CuAuGa$_{4}$ [P4/mmm] | r²SCAN | average QTAIM atomic volume of Cu 14.9 Å^3 | average QTAIM atomic volume of Au 24.2 Å^3 | average QTAIM atomic volume of Ga 16.2 Å^3
YCo$_{2}$ [P6/mmm] | r²SCAN | bulk elastic modulus 107 GPa
TiZrPtS$_{6}$ [P3m1] | rVV10 | frequency of the lowest Γ-point optical mode (negative values denote imaginary frequencies) 17.39 cm^-1
cubic SrHg(100)/orthorhombic HfSi(110) interface | r2SCAN+rVV10 | ideal work of separation 1.80 J/m^2 | shortest interatomic distance across the interface 2.66 Å | Φ(SrHg) − Φ(HfSi) -0.22 eV
SiGeO$_{4}$ [I$\bar{4}$], +3.6% shear strain between [100] and [001] | SevenNet-l3i5 (machine-learned potential) | elastic strain energy 1.582 meV atom⁻¹ | τ 0.881 GPa
Pd$_{3}$Cu$_{13}$ [Amm2], neutral B interstitial defect, 32-atom cell | GGA-PBEsol | density of electronic states g(E) within roughly 0.4 eV on either side of the Fermi level 0.297 states/eV per atom
Cu₄Ga₄SeSTe₆ [#6] | DFT-LDA | density of electronic states g(E) within roughly 0.4 eV on either side of the Fermi level 0.426 states/eV per atom
Cs2Np2ZrSe6 [C2/m] | r2SCAN+rVV10 | neptunium site moment 3.67 μB | zirconium site moment 0.10 μB
TaW [P4/nmm] | r²SCAN | absorptive part of the interband relative permittivity at 3 eV 18 | absorptive part of the interband relative permittivity at 5 eV 18
Cd$_{2}$GeO$_{4}$ (cadmium orthogermanate) [C2/m], on the lattice of Cd2HfO4 | r²SCAN | frequency of the lowest Γ-point optical mode (negative values denote imaginary frequencies) -114.1 cm^-1
NbVGaC [P$\bar{3}$m1] | r²SCAN | average Bader charge of Nb 1.23 e | average Bader charge of V 1.24 e | average Bader charge of Ga -0.65 e | average Bader charge of C -1.83 e
Sr$_{2}$Zn$_{4}$AlSi$_{3}$(001) [P$\bar{4}$m2], top layer a half-occupied layer of Sr, then Zn | r²SCAN | work function φ 2.22 eV